Task: estimate the DFT (r2SCAN) result for B₆Fe₂₁W₂ (Fm3̄m, no. 225).
Answer: volume of the conventional unit cell 1210 Å³, number of formula units Z 4 and volume per atom 10.43 Å³

Q: What does DFT-PBEsol give for CdI2-type GeI₂?
A: The volume of the conventional unit cell (Z = 1) is 105.3 Å³.

Task: estimate the DFT-PBEsol result for NNbTi (P4/nmm, no. 129).
Answer: volume of the conventional unit cell 74.86 Å³ and number of atoms in the cell 6

Task: estimate the DFT (r2SCAN) result for Br₄Cl₂HfTl₂ (C2/m, no. 12).
Answer: volume of the conventional unit cell 565.3 Å³ and number of atoms in the cell 18

Q: What does revPBE give for delta-H₂Ti (Fm3̄m, no. 225)?
A: The volume of the conventional unit cell (Z = 4) is 87.72 Å³ and the volume per atom is 7.310 Å³.

Task: estimate the DFT (r2SCAN) result for Al₆PtSi₄Y₂ (R3̄m, no. 166).
Answer: volume of the conventional unit cell (hexagonal axes, Z = 3) 758.9 Å³

Q: What does DFT (r2SCAN) give for HgBeSe2 (Pna21)?
A: The volume of the conventional unit cell is 358.2 Å³ and the number of atoms in the cell is 16.

Q: What does DFT-PBEsol give for PbSeSnTe (P4/mmm, no. 123)?
A: The volume of the conventional unit cell (4 atoms) is 120.4 Å³.